r²SCAN predicts that NbV5Mo6 (Immm) has a ρλ along the worst axis of 8.81 ×10⁻¹⁶ Ω m².
r²SCAN gives rubidium beryllium borate fluoride (R32, no. 155) an average self-force constant of Rb of 39 N/m, an average self-force constant of Be of 289 N/m, an average self-force constant of B of 685 N/m, an average self-force constant of O of 420 N/m and an average self-force constant of F of 127 N/m.
revM06 predicts that a neutral Sb-on-In antisite (site 2 of 3) in In3AlAs2Sb2 (P1) (32-atom cell) has a calculated maximum bandgap in the neighbourhood of the Fermi energy of 1.601 eV and a calculated occupied-unoccupied gap of 1.601 eV.
r²SCAN+DMFT at 600 K with a fixed double counting, paramagnetic predicts that Al3CoCr4 (P4/mmm, no. 123) (double counting: fixed, bands: r2scan, kelvin: 600) has a band gap of the paramagnetic state from DMFT of 0.0 eV, a DFT+DMFT mass enhancement factor of 1.41, a DMFT electronic specific heat coefficient per formula unit of 20.7 mJ/(mol K²), a max. long-lived local moment mz (DMFT, PM phase) of 0.35 Bohr magnetons and a largest equal-time local moment ⟨m_z²⟩^(1/2) from dynamical mean-field theory (DMFT) of 1.98 Bohr magnetons.